First-principles data

Crystal  Space group  Method  Result
Sc$_2$AlN$_3$  C2/m, No. 12  GGA-PBE  conventional cell volume (24 atoms) 254.9 Å³
NiPb$_3$P$_4$  I$\bar{4}$2m, No. 121  LDA  conventional cell volume (16 atoms) 392.8 Å³; volume per atom 24.55 Å³
Sr$_2$SeTe  P4/mmm, No. 123  r²SCAN  conventional cell volume 138.0 Å³; number of atoms in the cell 4
NiIn$_2$GaO$_6$  Amm2, No. 38  r2SCAN+U  conventional cell volume 227.6 Å³; number of formula units Z 2; volume per atom 11.38 Å³
Mg4HfTi5O16  Cm  r2SCANh  conventional cell volume 575.1 Å³; number of formula units Z 2
BaZnSiO$_4$  Pna2$_1$, No. 33  r²SCAN  conventional cell volume 409.6 Å³; number of formula units Z 4; volume per atom 14.63 Å³
Li3(BH4)I2  Cmc21  GGA-PBE  conventional cell volume 735.2 Å³; number of formula units Z 4
BaMg$_2$Te$_3$  Cc, No. 9  r²SCAN  conventional cell volume (Z = 16) 3479 Å³; volume per atom 36.24 Å³
Ni$_8$Sn  I4/mmm, No. 139  r²SCAN  conventional cell volume (Z = 2) 206.3 Å³; volume per atom 11.46 Å³
rocksalt LiCl  Fm$\bar{3}$m, No. 225  r²SCAN  conventional cell volume (Z = 4) 132.0 Å³; volume per atom 16.50 Å³
GaHfF$_7$  P$\bar{1}$, No. 2  r2SCAN+rVV10  conventional cell volume (Z = 2) 212.4 Å³
TiAuZnAl  F-43m  r2SCAN+SOC  conventional cell volume (Z = 4) 251.3 Å³
Cs$_6$H$_4$ClF  C2/m, No. 12  HSE  conventional cell volume 812.8 Å³; number of atoms in the cell 24; volume per atom 33.87 Å³
C$_6$H$_9$IO$_4$  P2$_1$2$_1$2$_1$, No. 19  r2SCAN+rVV10  conventional cell volume (Z = 4) 737.6 Å³; volume per atom 9.220 Å³
SnGe$_3$Se$_4$  Pm$\bar{3}$m, No. 221  MACE-MPA-0 (machine-learned potential)  conventional cell volume 191.2 Å³; number of atoms in the cell 8
NbW4Cr5  P4/mmm  GGA-PBEsol  conventional cell volume 136.0 Å³; number of formula units Z 1
HfTi$_2$  Cmcm, No. 63  r²SCAN  conventional cell volume (Z = 4) 228.1 Å³; volume per atom 19.01 Å³
CaRuO$_3$  R$\bar{3}$, No. 148  r²SCAN  conventional cell volume (hexagonal axes, Z = 6) 375.0 Å³
Co2Ga3Sn  Fmm2  GGA-PBEsol  conventional cell volume 363.0 Å³; number of atoms in the cell 24; volume per atom 15.13 Å³
ScSbS3  C2/m  rev-vdW-DF2  conventional cell volume 430.9 Å³; number of atoms in the cell 20
Cr$_2$Sn$_2$S$_5$  P$\bar{1}$, No. 2  r2SCAN+rVV10  conventional cell volume 956.7 Å³; number of atoms in the cell 45; volume per atom 21.26 Å³
C16H12O2S  P-1  r2SCAN+rVV10  conventional cell volume 598.9 Å³; number of atoms in the cell 62
HfSiN$_2$O  Cc, No. 9  SevenNet-l3i5 (machine-learned potential)  conventional cell volume 306.7 Å³; number of atoms in the cell 20
Mo$_2$Ru$_3$Al$_2$Rh  Amm2, No. 38  r²SCAN  conventional cell volume (16 atoms) 227.6 Å³